First-principles data

Q: What does r2SCAN+D3(BJ) give for Mo2W2S7Se [P3m1] (+0.75% biaxial strain in the (0001) plane)?
A: The volume is 18.5 Å³/atom.

Task: estimate the r2SCAN meta-GGA result for CoAgS2 [R-3m].
Answer: shear modulus 33.8 GPa, Young's modulus 91.1 GPa, Poisson ratio 0.35, density 5.59 g/cm³, hydrostatic bulk modulus 97.4 GPa and universal anisotropy index 5.6

Task: estimate the G0W0+BSE result for gallium fluoride (GaF3) [R-3m].
Answer: binding energy of the lowest direct exciton 1.335 eV and refractive index at 589 nm with excitons 1.400
When GaF3 (R-3c) is measured, the refractive index is 1.438 (at 589 nm).

Q: What does r2SCAN+rVV10 give for LiCl2 [P-1]?
A: The hole mass (at 6° from the normal to the ac plane) is 0.87 m_e, the hole mass (at 2° from [101]) is 4.6 m_e and the hole mass (at 28° from the normal to the bc plane) is 23 m_e.

Q: What does HSE06 hybrid DFT give for Hf2TiC3 [I4/mmm]?
A: The density of states within about 0.2 eV of the Fermi level is 0.086 states/eV per atom.

Task: estimate the r2SCAN meta-GGA result for GaCr4C2As [P-6m2].
Answer: resistivity times mean free path along worst axis 37.6 ×10⁻¹⁶ Ω m² and spin polarisation of current 80 %

Task: estimate the r2SCAN meta-GGA result for a neutral vacancy on the La sublattice in Heusler InCu2La (La-rich).
Answer: unrelaxed formation energy 4.33 eV and change of net moment 0.0 μB

Q: What does r2SCAN + spin-orbit coupling give for free holes in rock-salt barium telluride?
A: The highest power factor over relaxation time (with a coefficient of at least 100 microvolt per K, 300 K) is 6.7 ×10¹⁰ W/(m K² s) and the highest power factor over relaxation time (with a coefficient of at least 100 microvolt per K, 600 K) is 26 ×10¹⁰ W/(m K² s).

Q: What does r2SCAN meta-GGA give for In2Ca5P6 [Pbam]?
A: The electron mass (along c) is 0.27 m_e, the electron mass (along b) is 0.38 m_e and the electron mass (along a) is 1.4 m_e.

Task: estimate the HSE06 hybrid DFT result for AgK2Cs3Sb2 [R-3m] (-2.4% biaxial strain in the (10-10) plane).
Answer: theoretical band gap 1.66 eV

Q: What does r2SCAN+rVV10 give for K2MgPu2Se6 [C2/m]?
A: The mean electron effective mass is 15.00 m_e.

Task: estimate the r2SCAN meta-GGA result for Mn2WB [Cmcm].
Answer: nearest neighbours (Mn–B) 2.14 Å and nearest neighbours (W–B) 2.36 Å

Q: What does r2SCAN+rVV10 with HSE06 band edges give for a HfSi(110)/ScNiBi(110) stack (remark: this method failed a lab check: a barrier's change between two metals on one substrate)?
A: The electron barrier is 0.258 eV and the hole barrier is -0.0539 eV.

Q: What does r2SCAN meta-GGA give for Rh3Ni3Cr2 [Pmmm]?
A: The interband ε2 (3 eV) is 18 and the interband ε2 (5 eV) is 5.2.

Q: What does r2SCAN+rVV10 give for arsenic triiodide (AsI3) [R-3]?
A: The electron density of states mass is 3.7 m_e, the effective density of conduction states at 300 K is 1.8e+20 per cm³, the distance to the next conduction band is 0.01 eV, the hole mass is 1.9 m_e, the hole density of states mass is 5.6 m_e and the effective density of valence states at 300 K is 3.3e+20 per cm³.

Task: estimate the r2SCAN+rVV10 result for GeIrF8 [Pc].
Answer: volume 12.0 Å³/atom

Task: estimate the r2SCAN + spin-orbit coupling result for Ge3SeS2 [P21/m] (remark: The undoped crystal's own electrons and holes change the coefficient by 10 μV/K or more up to 10¹⁸ per cm³ at 600 K and up to 10¹⁹ at 900 K, and the second set's often at heavier doping and lower temperature too. Those values, of which some even have their sign reversed, hang on the gap, and on giving electrons and holes the same relaxation time. r2SCAN usually makes a gap too narrow. HSE06 gives these bands a gap of 0.88 eV).
Answer: undoped conductivity over relaxation time (third, 300 K) 5.9e-06 ×10¹⁸ per Ω m s, undoped conductivity over relaxation time (third, 600 K) 0.0054 ×10¹⁸ per Ω m s and undoped conductivity over relaxation time (third, 900 K) 0.075 ×10¹⁸ per Ω m s

Q: What does r2SCAN meta-GGA give for the (100) face of ZnIrCoNb [F-43m] (NbZn-terminated, with CoIr beneath)?
A: The work function is 3.93 eV.

Task: estimate the r2SCAN meta-GGA result for CuAg2CaBa2F14 [C2/c].
Answer: energy above hull 42 meV/atom, cohesive energy 4.08 eV/atom and density 5.08 g/cm³

Task: estimate the r2SCAN+U result for FeMgGeO4 [Imma].
Answer: volume 10.4 Å³/atom

Task: estimate the r2SCAN meta-GGA result for PbHf3 [I4/mmm].
Answer: net magnetic moment 0.00 μB/atom

Task: estimate the r2SCAN meta-GGA result for Sr2IrPdGa4 [Amm2].
Answer: width of hyperbolic range 0.00 eV and mean interband ε2 from 800 to 2500 nm 34

Q: What does r2SCAN meta-GGA give for Zn4CuNi7 [P-1]?
A: The resistivity times mean free path along worst axis is 11.9 ×10⁻¹⁶ Ω m² and the spin polarisation of current is 50 %.

Task: estimate the r2SCAN meta-GGA result for AgSr2F6 [P-1].
Answer: bulk over shear modulus 2.13, longitudinal sound speed 4.52 km/s, transverse sound speed 2.43 km/s, mean sound speed 2.71 km/s, Debye temperature 324 K and minimum lattice thermal conductivity 0.84 W/(m K)